RbBiS2 (R-3m) by DFT (PBEsol) -> unit cell volume (hexagonal axes, Z = 3) 336.4 Å³
Co2Ga2S5 (P63/mmc) by rev-vdW-DF2 -> volume of the unit cell (Z = 2) 313.1 Å³
PbHfSi2O8 (Imm2) by r2SCAN meta-GGA -> volume of the conventional unit cell 251.3 Å³, number of atoms in the cell 24, volume per atom 10.47 Å³
WNiOs2 (Cmcm) by r2SCAN meta-GGA -> cell volume (16 atoms) 216.6 Å³, volume per atom 13.54 Å³
InGeSe (R-3m) by HSE06 hybrid DFT -> volume of the conventional unit cell (hexagonal axes, Z = 6) 524.9 Å³, volume per atom 29.16 Å³
WO2Br2 (Fmm2) by optB86b-vdW -> volume of the unit cell 449.4 Å³, number of atoms in the cell 20
MgLaPdSi2 (F222) by vdW-DF3-opt2 -> volume of the conventional unit cell 383.6 Å³, number of formula units Z 4
AgYS2 (R3m) by DFT-LDA -> unit cell volume (hexagonal axes, 12 atoms) 263.2 Å³, volume per atom 21.93 Å³
Al4Si (I4/m) by r2SCAN meta-GGA -> conventional cell volume 153.6 Å³, number of atoms in the cell 10, volume per atom 15.36 Å³
Ti2RhAl3 (P3m1) by MS-PBEl -> cell volume V 96.58 Å³, number of formula units Z 1, volume per atom 16.10 Å³
AgFe2BiO4 (P4/nmm) by PBE+U -> unit cell volume (16 atoms) 261.6 Å³, volume per atom 16.35 Å³
AcInOS2 (P4/nmm) by r2SCAN meta-GGA -> unit cell volume (Z = 2) 223.6 Å³
Hf2TiSnC4 (P3m1) by WC -> cell volume (8 atoms) 119.4 Å³, volume per atom 14.92 Å³
BiSbSe3 (R3m) by PET-OMat-S+D3(BJ) (machine-learned potential) -> unit cell volume (hexagonal axes, Z = 3) 410.5 Å³, volume per atom 27.37 Å³
Si3CGe2 (Imm2) by PET-MAD-S 1.6 (machine-learned potential) -> volume of the conventional unit cell (12 atoms) 202.4 Å³
OsBe2B2 (Pa-3) by DFT (PBE) -> volume of the conventional unit cell (20 atoms) 177.2 Å³, volume per atom 8.860 Å³